Crystal	Symmetry	Case	Theory	Remark	Result
Hg2Tl5I4Br5	No. 140	-	r2SCAN+rVV10	-	maximum phonon wavenumber 151 cm-1; highest Γ-point LO phonon wavenumber 151 cm-1; mean vibrational frequency 64 cm-1; θD (from mean phonon frequency) 122 K; largest phonon band gap 7 cm-1; E_ZPE 11.9 meV/atom
KLiPdF5	C2/c	-	r2SCAN meta-GGA	-	energy separation to the next valence band of the same spin 1.31 eV
lithium lead triiodide	No. 11	-	HSE06 hybrid DFT	-	computed band gap 3.34 eV
sulfuryl difluoride	No. 42	-	r2SCAN+rVV10	-	density ρ 2.48 g cm⁻³; energy relative to competing phases -81 meV/atom; crystal binding energy relative to isolated atoms 3.78 eV atom⁻¹
Cu4CoNb	No. 216	biaxial ε∥ = +1.5%, (001) plane	HSEsol	doubtful: the average over energy may be far from the value at the Fermi level itself, and can even change the other way	near-Fermi-level density of states (DOS, window half-width ≈ 0.2 eV) 0.164 states/eV per atom
Ca2OPo	No. 129	-	DFT (PBEsol)	without LO-TO splitting	highest phonon wavenumber at q = 0 (without LO–TO splitting) 407 cm-1
Ga3Pt12Nb	No. 123	(114) surface plane	RPBE	-	adsorption energy of atomic hydrogen at the GGA-RPBE level -0.45 eV; E_ads of CH3 (RPBE) 0.63 eV; ΔE(*H) − ΔE(*CH3) (GGA-RPBE) -1.08 eV
C7H5Cl2NO	No. 9	-	r2SCAN+rVV10	-	bulk modulus K 12 GPa